With r2SCAN meta-GGA, we obtain for β-TeO3 ((11-20) plane strained biaxially by -3%) a softest optical mode frequency at q = 0 (negative if unstable) of 223.8 cm⁻¹, a mean high-frequency relative permittivity of 4.409 and an isotropically averaged refractive index n(λ → ∞) of 2.100.

Calculations on cubic Cs2AgGdBr6 in Fm-3m with r2SCAN+rVV10 yield an occupied Gd 4f band center relative to the valence band maximum of -4.23 eV, a number of electrons in occupied 4p states per Br atom of 5.5 and an occupied Br 4p band center relative to the valence band maximum of -1.88 eV.

Calculations on Cd2HgZn2Te5 in R3m (R3m order with 40% unlike pairs) with GGA-PBEsol yield an E − E(R3m order, 20% unlike pairs) of -0.756 meV per atom.

With r2SCAN+rVV10, we obtain for hexagonal MoTeS in P6_3mc an electron effective mass in the ab plane of 0.63 m_e and an electron effective mass along [001] of 0.61 m_e.

With r2SCAN meta-GGA, we obtain for tetragonal Mn2Ga in I4/mmm an enthalpy of formation of -0.14 eV atom⁻¹.

Calculations on monoclinic Ba2FeAs2O6 in C2/m with r2SCAN+U yield a fully spin-polarised energy range at the top of the valence band of 0.59 eV and a spin splitting between the conduction band edges of 0.02 eV.

Calculations on triclinic Cs3RbH4Se4 in P1 with GGA-PBEsol yield a reciprocal of the direction-averaged inverse hole effective mass of 0.849 m_e, a highest zone-center phonon frequency of the computed cell of 2287 cm⁻¹ and a ΔE_mix vs. P-1 CsHSe and P-1 RbHSe of 2.958 meV per atom.

Calculations on Pb2Ge(SeO3)4 in P21/c with r2SCAN shifted to the HSE06 gap yield a static refractive index n(0) of 2.01, an ε_∞ of 4.03, an optical constant n at 589 nm of 2.06, an optical birefringence (λ → ∞) of 0.057, a birefringence value (Δn) at λ = 589 nm of 0.057 and an Abbe value of 30.